According to r2SCAN, Ca2RhGa7 (P-4m2) has an unscreened intraband plasma energy of 4.77 eV, a smallest eigenvalue of the unscreened plasma frequency tensor of 3.03 eV, a lowest bulk plasmon energy of 13.88 eV, a total solar absorptance of an opaque surface of 39 %, a luminous transmittance T_lum for a 10 nm thin film of 16 % and a spectral extent of optical hyperbolicity of 0.00 eV.